A (0001)-oriented surface of CaCu2S2 (calcium copper sulfide) (space group P-3m1, No. 164) (Cu termination above S) was studied in DFT-r2SCAN, where its calculated E_gap at the surface equals 1.33 eV.
Within strained cells' levels (r²SCAN, without spin-orbit coupling), BeAl2S4 (beryllium aluminum sulfide) (space group I-42m, No. 121) is found to have a deformation potential constant for holes of 1.5 eV.
MnCrF4 (space group P21/c) was studied in r²SCAN+U, where its E_above_hull equals 15 meV atom⁻¹ and its density ρ equals 3.88 g/cm3.
the Sc-Zr-Ag compound ScZrAg2 (space group P4mm, No. 99) was studied in DFT-r2SCAN, where its plasma frequency ωp equals 3.54 eV, its RMS Fermi velocity equals 3.36 ×10⁵ m/s, its electrical resistivity times electron MFP equals 14.8 ×10⁻¹⁶ Ω m², its smallest intraband plasma frequency equals 3.37 eV, its ħω_p (max) equals 3.85 eV and its ρλ product along the best axis equals 13.1 ×10⁻¹⁶ Ω m².
Within GFN1-xTB (tight binding), Ti6C (titanium carbide) (space group P-31m, No. 162) (cell parameters taken from Ti6N) is found to have a lowest zone-centre optic mode frequency (negative when imaginary) of 168.2 cm-1.
Within DFT-HSE06, MgVO3 (space group Cmcm) is found to have a calculated energy band gap of 4.2 eV.
NiGaS2 (nickel gallium sulfide) (space group P-4m2, No. 115) was studied in DFT-r2SCAN, where its magnitude of e²qQ/h at the Ga site equals 3.09 MHz, its highest-frequency Ga NQR line equals 1.54 MHz, its principal component of the electric field gradient at the sulfur site equals -6.89 ×10²¹ V/m², its EFG asymmetry (S) equals 0.70, its magnitude of e²qQ/h at the S site equals 11.6 MHz and its highest-frequency S NQR line equals 6.24 MHz.
Within DFT-r2SCAN, PaOsPO (space group P4/nmm) is found to have a principal component of the electric field gradient at the phosphorus site of -3.52 ×10²¹ V/m², an EFG asymmetry (P) of 0.00, a principal component of the electric field gradient at the oxygen site of -0.23 ×10²¹ V/m², an EFG asymmetry (O) of 0.00, a magnitude of e²qQ/h at the O site of 0.143 MHz and a highest-frequency O NQR line of 0.043 MHz.
The (001) surface of Ti4ZnGa3 (space group Fmmm) (ending in 2 Ti over 2 Ga and, on the other side, ending in ZnGa over 2 Ti) was studied in DFT-r2SCAN, where its mean surface excess energy per unit area equals 2.12 J m⁻² and its mean tensile surface stress averaged over in-plane directions equals 1.1 N/m.
ZrFe3Ge2 (zirconium iron germanide) (space group P6_3/mmc, No. 194) was studied in DFT-r2SCAN, where its volume per atom equals 15 Å³ per atom.
CdBeS2 (space group P212121) was studied in r²SCAN+rVV10, where its formation enthalpy equals -0.9 eV per atom.
BaAsF5 (space group Pbcm, No. 57) was studied in DFT-HSE06, where its calculated energy band gap equals 6.7 eV.
Within DFT-HSE06, Zr incorporated on the Sc sublattice (Zr_Sc) in CdSc2Se4 (cadmium scandium selenide) (space group Fd-3m, No. 227) is found to have a (+/0) thermodynamic transition level above the valence band edge of 1.34 eV and a (+/0) thermodynamic transition level below the conduction band edge of 0.01 eV.
Within DFT-r2SCAN, BaMg2Ag4Al (space group R-3m) is found to have a Ba 5d partial density of states at the Fermi level per eV per Ba atom of 1.30, an Ag 4d partial density of states at the Fermi level per eV per Ag atom of 0.045 and an Al 3p partial density of states at the Fermi level per eV per Al atom of 0.80.
Within DFT-HSE06, Co3O2F4 (space group P-1, No. 2) is found to have a calculated lowest direct bandgap of 2.01 eV.
CdHg2S3 (cadmium mercury sulfide) (space group I-4m2, No. 119) was studied in DFT (LDA), where its second-order elastic constant C44 equals 25.41 GPa, its polycrystalline Poisson's ratio ν (Hill average) equals 0.385, its polycrystalline longitudinal sound velocity equals 3.603 km s⁻¹, its transverse sound velocity vt of the polycrystalline aggregate equals 1.556 km s⁻¹ and its Debye temperature ΘD from the average sound velocity equals 180.5 K.
HfNb2N (space group P4/nmm) was studied in r²SCAN+D3(BJ), where its formation enthalpy equals -0.9 eV per atom.
The (201) surface of Mn2FeB2 (space group P4/mbm) (ending in B over Mn) was studied in DFT-r2SCAN, where its Mn magnetic moment (topmost sites, within atomic spheres) equals 2.89 Bohr magnetons and its Fe magnetic moment (topmost sites, within atomic spheres) equals 2.63 Bohr magnetons.
Within DFT-r2SCAN, the Dy/In2AsP (001) interface is found to have an interfacial energy of -3.53 J m⁻².
Within r²SCAN+rVV10, C5H5N3OS (space group P2_1/c, No. 14) is found to have a conduction-band density-of-states effective mass of 2.1 m_e, an effective conduction band density of states (300 K) of 7.8e+19 cm⁻³, an energy separation to the next conduction band of 0.00 eV, an effective mass of holes of 8.8 m_e, an effective hole mass for density of states calculations of 11 m_e and an effective DOS Nv (T = 300 K) of 8.7e+20 cm⁻³.
the δ-ZnCl2 (100)/tetragonal SrS2 (100) heterojunction was studied in r²SCAN+rVV10 with HSE06 band edges, where its valence band lineup (film measured from the substrate) equals -3.47 eV and its conduction band lineup (film measured from the substrate) equals -0.274 eV.
BaMnO2Cl (space group Cmcm, No. 63) was studied in DFT-HSE06, where its calculated energy band gap equals 4.8 eV.
Within revPBE0, Cs2KAu3C6 (cesium potassium gold carbide) (space group C2/m, No. 12) (remark: doubtful: it includes the strain energy of another functional's geometry) is found to have a mixing enthalpy with respect to P4/mmm CsAuC2 and P4/mmm KAuC2 of 8.658 meV atom⁻¹.
Ca4As2S (space group I-42d) was studied in r²SCAN+rVV10, where its volume per atom equals 24 Å³ per atom.